First-principles data

Compound	Symmetry	Functional	Result
CO2	No. 60	SevenNet-0+D3(BJ) (machine-learned potential)	unit cell volume (Z = 4) 177.0 Å³; volume per atom 14.75 Å³
InAl2NSb2	No. 8	PET-OMat-S (machine-learned potential)	unit cell volume (12 atoms) 283.9 Å³
Hf5ScRu4Ni2 intermetallic	No. 139	DFT (r2SCAN)	unit cell volume (Z = 2) 394.7 Å³; volume per atom 16.45 Å³
orthorhombic SiS2	-	MACE-MPA-0+D3(BJ) (machine-learned potential)	cell volume (12 atoms) 290.3 Å³; volume per atom 24.19 Å³